DFT results

- bismuth scandium oxide BiScO₄ in No. 65, negative charge carriers (e⁻): HSE06 + SOC highest power factor over relaxation time (300 K) 2.2 ×10¹⁰ W/(m K² s), highest power factor over relaxation time (600 K) 6.3 ×10¹⁰ W/(m K² s), highest power factor over relaxation time (900 K) 15 ×10¹⁰ W/(m K² s)
- ZnGaAlTe₂Se₂ in No. 1, free holes: HSE06 + SOC highest power factor over relaxation time (300 K) 7.0 ×10¹⁰ W/(m K² s), highest power factor over relaxation time (600 K) 23 ×10¹⁰ W/(m K² s), highest power factor over relaxation time (900 K) 39 ×10¹⁰ W/(m K² s)
- AgCu3In4Te8 in P1, holes: r2SCAN + SOC (remark: The undoped crystal's own electrons and holes change the coefficient by 10 μV/K or more up to 10¹⁸ per cm³ at 600 K and up to 10¹⁹ at 900 K, and the second set's often at heavier doping and lower temperature too. Those values, of which some even have their sign reversed, hang on the gap, and on giving electrons and holes the same relaxation time. r2SCAN usually makes a gap too narrow. HSE06 gives these bands a gap of 0.75 eV) highest power factor over relaxation time (300 K) 5.0 ×10¹⁰ W/(m K² s), highest power factor over relaxation time (600 K) 14 ×10¹⁰ W/(m K² s), highest power factor over relaxation time (900 K) 24 ×10¹⁰ W/(m K² s)
- cerium hafnium oxide CeHf₇O₁₆ in No. 1, negative charge carriers (e⁻): r2SCAN + SOC (remark: The undoped crystal's own electrons and holes change the coefficient by 10 μV/K or more up to 10¹⁸ per cm³ at 900 K, and the second set's often at heavier doping and lower temperature too. Those values hang on the gap, and on giving electrons and holes the same relaxation time. r2SCAN usually makes a gap too narrow. HSE06 gives these bands a gap of 3.56 eV; The electrons are so heavy that they may hop rather than move in bands, which the calculation assumes) highest power factor over relaxation time (300 K) 0.073 ×10¹⁰ W/(m K² s), highest power factor over relaxation time (600 K) 0.065 ×10¹⁰ W/(m K² s), highest power factor over relaxation time (900 K) 0.079 ×10¹⁰ W/(m K² s)
- magnesium beryllium sulfide MgBe₂S₃ in No. 9, free holes: HSE06 + SOC highest power factor over relaxation time (300 K) 16 ×10¹⁰ W/(m K² s), highest power factor over relaxation time (600 K) 43 ×10¹⁰ W/(m K² s), highest power factor over relaxation time (900 K) 64 ×10¹⁰ W/(m K² s)
- tin sulfide Sn₂S₃ in No. 11, negative charge carriers (e⁻): HSE06 + SOC highest power factor over relaxation time (with a coefficient of at least 100 microvolt per K, 300 K) 11 ×10¹⁰ W/(m K² s)
- PdSe₂O₅ in No. 15, free holes: r2SCAN + SOC (remark: The undoped crystal's own electrons and holes change the coefficient by 10 μV/K or more up to 10¹⁸ per cm³ at 900 K, and the second set's often at heavier doping and lower temperature too. Those values hang on the gap, and on giving electrons and holes the same relaxation time. r2SCAN usually makes a gap too narrow. HSE06 gives these bands a gap of 2.84 eV) highest power factor over relaxation time (300 K) 17 ×10¹⁰ W/(m K² s), highest power factor over relaxation time (600 K) 23 ×10¹⁰ W/(m K² s), highest power factor over relaxation time (900 K) 24 ×10¹⁰ W/(m K² s)
- Sn(PO₄)F in No. 62, free holes: HSE06 + SOC highest power factor over relaxation time (300 K) 15 ×10¹⁰ W/(m K² s), highest power factor over relaxation time (600 K) 18 ×10¹⁰ W/(m K² s), highest power factor over relaxation time (900 K) 17 ×10¹⁰ W/(m K² s)
- barium aluminum telluride BaAl₂Te₄ in No. 125, negative charge carriers (e⁻): HSE06 + SOC highest power factor over relaxation time (with a coefficient of at least 100 microvolt per K, 300 K) 2.3 ×10¹⁰ W/(m K² s), highest power factor over relaxation time (with a coefficient of at least 100 microvolt per K, 600 K) 9.5 ×10¹⁰ W/(m K² s)
- thallium thulium sulfide TlTmS₂ in No. 166, free holes: hybrid DFT (HSE06) highest power factor over relaxation time (300 K) 3.0 ×10¹⁰ W/(m K² s), highest power factor over relaxation time (600 K) 8.1 ×10¹⁰ W/(m K² s), highest power factor over relaxation time (900 K) 15 ×10¹⁰ W/(m K² s)
- bismuth indium selenide BiInSe₃ in No. 36, negative charge carriers (e⁻): HSE06 + SOC highest power factor over relaxation time (with a coefficient of at least 100 microvolt per K, 300 K) 2.4 ×10¹⁰ W/(m K² s), highest power factor over relaxation time (with a coefficient of at least 100 microvolt per K, 600 K) 17 ×10¹⁰ W/(m K² s)
- BaAg₂SiSeS₃ in No. 1, negative charge carriers (e⁻): HSE06 + SOC highest power factor over relaxation time (300 K) 2.5 ×10¹⁰ W/(m K² s), highest power factor over relaxation time (600 K) 8.4 ×10¹⁰ W/(m K² s), highest power factor over relaxation time (900 K) 16 ×10¹⁰ W/(m K² s)
- La4O4Se3 in Amm2, electrons: HSE06 + SOC highest power factor over relaxation time (with a coefficient of at least 100 microvolt per K, 300 K) 13 ×10¹⁰ W/(m K² s)
- Ag₃SbSe₂S₂ in No. 5, free holes: HSE06 + SOC highest power factor over relaxation time (with a coefficient of at least 100 microvolt per K, 300 K) 5.6 ×10¹⁰ W/(m K² s)
- GaTaO4 in C2/m, holes: HSE06 + SOC (remark: The holes are so heavy that they may hop rather than move in bands, which the calculation assumes) highest power factor over relaxation time (300 K) 11 ×10¹⁰ W/(m K² s), highest power factor over relaxation time (600 K) 12 ×10¹⁰ W/(m K² s), highest power factor over relaxation time (900 K) 14 ×10¹⁰ W/(m K² s)
- VO(PO4) in P4/n, electrons: HSE06 + SOC highest power factor over relaxation time (300 K) 13 ×10¹⁰ W/(m K² s), highest power factor over relaxation time (600 K) 22 ×10¹⁰ W/(m K² s), highest power factor over relaxation time (900 K) 22 ×10¹⁰ W/(m K² s)